Computed values

Formula & Functional & Remark & Result \\
\hline
monolayer GeSe on NiSi2(110) & r²SCAN+rVV10 & - & rigid work of separation 0.685 J/m2; monolayer–substrate separation 2.942 Å; WF of the contact 4.993 eV; vacuum level with the sheet relative to that without it -0.505 eV \\
ZrC (100) contact to single-layer BiOI & r²SCAN+rVV10 & - & rigid work of separation 0.384 J/m2; monolayer–substrate separation 3.382 Å; WF of the contact 4.030 eV; vacuum level with the sheet relative to that without it 0.288 eV \\
monolayer PtSe2 on NiSi2(111) & r²SCAN+rVV10 & - & rigid work of separation 0.845 J/m2; monolayer–substrate separation 2.473 Å; WF of the contact 4.518 eV; vacuum level with the sheet relative to that without it 0.116 eV \\
Al (111) contact to single-layer PtSe2 & r²SCAN+rVV10 & - & rigid work of separation 0.676 J/m2; monolayer–substrate separation 2.58 Å; WF of the contact 4.08 eV \\
NiAl (110) contact to single-layer Bi2Se3 & r²SCAN+rVV10 & the sheet didn't stay whole & rigid work of separation 1.72 J/m2; monolayer–substrate separation 2.12 Å; WF of the contact 4.91 eV; vacuum level with the sheet relative to that without it -0.138 eV \\
VSe2 contact to single-layer WSe2 & r²SCAN+rVV10 & - & rigid work of separation 0.354 J/m2; monolayer–substrate separation 3.252 Å; WF of the contact 5.223 eV; vacuum level with the sheet relative to that without it -0.241 eV \\
CoSi2 (111) contact to single-layer BiOBr & r²SCAN+rVV10 & - & rigid work of separation 0.262 J/m2; monolayer–substrate separation 3.302 Å; WF of the contact 5.141 eV; vacuum level with the sheet relative to that without it -0.282 eV \\
monolayer WSSe (Se side down) on Ru(0001) & r²SCAN+rVV10 & - & rigid work of separation 1.191 J/m2; monolayer–substrate separation 2.482 Å; WF of the contact 5.163 eV; vacuum level with the sheet relative to that without it -0.203 eV \\
NbSe2 contact to single-layer SnS2 & r²SCAN+rVV10 & - & rigid work of separation 0.237 J/m2; monolayer–substrate separation 3.39 Å; WF of the contact 5.79 eV; vacuum level with the sheet relative to that without it -0.0906 eV \\
monolayer phosphorene on Rh(110) & r²SCAN+rVV10 & the sheet didn't stay whole & rigid work of separation 5.49 J/m2; monolayer–substrate separation 1.58 Å; WF of the contact 4.53 eV \\
Sc (0001) contact to single-layer WSe2 & r²SCAN+rVV10 & the sheet didn't stay whole & rigid work of separation 2.00 J/m2; monolayer–substrate separation 2.00 Å; WF of the contact 3.69 eV; vacuum level with the sheet relative to that without it 0.316 eV \\
monolayer α-In2Se3 (tetrahedral In down) on Re(10-10) & r²SCAN+rVV10 & the sheet didn't stay whole & rigid work of separation 4.596 J/m2; monolayer–substrate separation 1.80 Å; WF of the contact 4.823 eV; vacuum level with the sheet relative to that without it 0.293 eV \\
V (100) contact to single-layer ZrS2 & r²SCAN+rVV10 & the sheet didn't stay whole & rigid work of separation 4.26 J/m2; monolayer–substrate separation 1.24 Å; WF of the contact 3.83 eV; vacuum level with the sheet relative to that without it 1.35 eV \\
Ti (11-20) contact to single-layer antimonene & r²SCAN+rVV10 & the sheet didn't stay whole & rigid work of separation 4.12 J/m2; monolayer–substrate separation 1.46 Å; WF of the contact 3.30 eV; vacuum level with the sheet relative to that without it 1.02 eV \\
ZrSiS contact to single-layer h-BN & r²SCAN+rVV10 & - & rigid work of separation 0.278 J/m2; monolayer–substrate separation 3.37 Å; WF of the contact 4.849 eV; vacuum level with the sheet relative to that without it -0.188 eV \\
ZrC (100) contact to single-layer antimonene & r²SCAN+rVV10 & the sheet didn't stay whole & rigid work of separation 1.20 J/m2; WF of the contact 4.13 eV; vacuum level with the sheet relative to that without it 0.212 eV \\